First-principles data

With r²SCAN+rVV10 with HSE06 band edges, we obtain for F substituting for O (FO) in C₁₆H₁₆O₅S (space group P1̄) (site 2i at 0.1 0.23 0.45) (remark: further charges may be stable) a (+1/0) donor level above the valence band of 1.11 eV and a (+1/0) donor level below the conduction band of 2.70 eV.
Calculations on Zn3TeSe2 (space group P3m1) with the study of doping limits (r²SCAN, against HSE06's band edges) yield an EF − EV at the p-type doping limit of -0.96 eV and an n-type doping limit below the CBM of -0.11 eV.